At the r2SCAN meta-GGA level, Sc6ReO12 (scandium rhenium oxide) (space group R-3, No. 148) shows a CV at 50 K of 36 J/(mol K), a CV at 100 K of 125 J/(mol K), a CV at 200 K of 277 J/(mol K), a CV at 298 K of 357 J/(mol K), a CV at 600 K of 439 J/(mol K) and a CV at 1000 K of 460 J/(mol K).